DFT-r2SCAN gives Y2ScAgC (P4/mmm) an orbital-resolved DOS at E$_{F}$ for Y 4d (eV⁻¹ per Y atom) of 0.94, an orbital-resolved DOS at E$_{F}$ for Sc 3d (eV⁻¹ per Sc atom) of 0.63, an orbital-resolved DOS at E$_{F}$ for Ag 4d (eV⁻¹ per Ag atom) of 0.069 and an orbital-resolved DOS at E$_{F}$ for C 2p (eV⁻¹ per C atom) of 0.085. r²SCAN+rVV10 gives C$_{2}$H$_{13}$NO$_{12}$Se$_{2}$U (P$\bar{1}$) a C45 of -1.6 GPa, a C46 of 0.6 GPa and a C56 of -0.8 GPa. rVV10 predicts that $\mathrm{V_{I}}^{0}$ in ruthenium triiodide (P$\bar{3}$1m) (24-atom host supercell, I-rich regime) (remark: doubtful: the reference from which the result counts may be unsound) has an energy of formation of 2.4 eV. DFT-r2SCAN gives Rh2In2Sn (P4/mbm) a L* of 77, an a* coordinate in CIELAB color space of 2, a b* (CIELAB color) of 6 and a CIE 1976 a,b chroma of 7. rMS-RPBEl predicts that $\mathrm{Fe_{Cr}}^{0}$ in Ta$_{2}$CrFe$_{3}$ (R$\bar{3}$m) (24 atoms per supercell) has a D(E) averaged from about 0.4 eV below to about 0.4 eV above E$_{F}$ of 1.006 states/eV per atom, a spin polarization near the Fermi level of 7.24 %, a net magnetic moment of the simulation cell (spin only) of 25.32 μB and a largest local magnetic moment (spin contribution) of 2.107 μB. r²SCAN+rVV10 predicts that Tl$_{2}$SrGeO$_{4}$ (Pmn2$_{1}$) has a Ge–O nearest-neighbor distance of 1.75 Å, a Sr–O nearest-neighbor distance of 2.38 Å and a Tl–O nearest-neighbor distance of 2.39 Å. r²SCAN+rVV10 gives a Bi$_{2}$Te$_{2}$S/PtSe$_{2}$ van der Waals heterostructure a binding energy per unit area of 14.5 meV/Å², a separation between the two sheets of 3.47 Å and an interfacial dipole of -0.0141 eV. r²SCAN+U gives YCoF$_{7}$ (P2$_{1}$/c) a m$_{h}$ at 16° to the (001) plane normal of 7.4 m_0 and a m$_{h}$* (∥ b) of 24 m_0. SevenNet-0 (machine-learned potential) gives a (110)-oriented surface of RhPtNiAl$_{3}$ (P4mm) (film 6.2 angstroms in thickness) a surface energy per unit area of 1.3 J/m^2. DFT-r2SCAN predicts that Ca$_{6}$PtAu (Amm2) has an Im ε$_{inter}$ at ħω = 3 eV of 2.7 and an Im ε$_{inter}$ at ħω = 5 eV of 3.8. r²SCAN+rVV10 with HSE06 band edges gives $\mathrm{S_{Ge}}$ in PdGeS$_{3}$ (C2/m) (remark: further charges may be stable) a number of unpaired electrons per defect of charge +1 of 1 and a number of unpaired electrons per defect of charge 0 of 0.00. DFT-HSE06 gives WCrN (P4/nmm) a D(E) averaged from about 0.2 eV below to about 0.2 eV above E$_{F}$ of 0.322 states/eV per atom, a G$_{Hill}$ of 177.1 GPa, an isotropic Young's modulus in the Voigt–Reuss–Hill (VRH) scheme of 456.9 GPa, a c$_{11}$ of 659.5 GPa, a c$_{12}$ of 345.9 GPa and a c$_{13}$ of 169.1 GPa. r²SCAN and HSE06 gives Tm$_{2}$Cu(SO$_{4}$)$_{2}$(TeO$_{3}$)$_{2}$ (P$\bar{1}$) a static relative permittivity of 9. DFT-HSE06 gives HfTaMn$_{2}$ (Fm$\bar{3}$m) a calculated band gap E$_{g}$ of 0.0 eV. r²SCAN+U predicts that Cs$_{3}$WF$_{6}$ (P4/mnc) has an electron density-of-states effective mass of 0.29 m_0, an effective density of states in the conduction band at 300 K of 3.9e+18 per cm³, an energy distance to the next-lowest conduction band with the same spin orientation of 1.09 eV, a separation between the spin-up and spin-down conduction band minima of 0.23 eV, an effective mass of holes of 41 m_0 and a DOS effective mass m*$_{DOS}$ (holes) of 25 m_0. DFT-r2SCAN gives ScPdCu4 (F-43m) an Im ε$_{inter}$ at ħω = 3 eV of 10 and an Im ε$_{inter}$ at ħω = 5 eV of 6.7. DFT-r2SCAN predicts that Y$_{4}$SiSe$_{2}$S (P2/m) has a temperature coefficient of resistance (TCR) at 300 K of 0.37 % per K, a resistivity ρ at T = 77 K of 3.6 μΩ cm, a resistivity of a 8 nm nanowire along the most favorable of the three axes at 300 K of 44 μΩ cm, a current-weighted carrier mean free path ℓ (300 K) of 8.8 nm, a Drude lifetime τ$_{D}$ at T = 300 K of 12 fs and a Wiedemann–Franz estimate of κ$_{e}$ at T = 300 K of 31 W/(m K). DFT-r2SCAN gives Ti7NiC5 (Cmcm) an E$_{f}$ of -0.9 eV/atom. DFT-HSE06 predicts that $\mathrm{N_{i}}$ in yttrium cyanamide (C2/m) has a trap level E$_{t}$ − E$_{v}$ (1−/3−) of 2.98 eV and a trap depth E$_{c}$ − E$_{t}$ (1−/3−) of 0.59 eV. DFT-r2SCAN gives Sn$_{6}$S$_{2}$OTe$_{3}$ (C2/m) an average O-site bond length (6 nearest neighbors) of 2.666 Å. r²SCAN + spin-orbit coupling gives holes in Bi2WO6 (Aea2) a Seebeck coefficient at 600 K and a carrier concentration of 1e+18 cm⁻³ of 765 μV K⁻¹, a Seebeck coefficient at 600 K and a carrier concentration of 1e+19 cm⁻³ of 567 μV K⁻¹, a Seebeck coefficient at 600 K and a carrier concentration of 1e+20 cm⁻³ of 370 μV K⁻¹ and a Seebeck coefficient at 600 K and a carrier concentration of 1e+21 cm⁻³ of 180 μV K⁻¹. r²SCAN+rVV10 gives strontium dithionate (R3) an ab-plane effective electron mass of 0.64 m_0 and a m$_{e}$*[001] of 4.6 m_0. r²SCAN+rVV10 predicts that Y$_{2}$FeB (R3m) has a magnetisation μ$_{0M}$ of 0.15 T and a spin polarisation at the Fermi level of 64 %. DFT-HSE06 gives LiAg2F6 (C2/c) a calculated minimum vertical gap between the valence and conduction bands of 1.19 eV.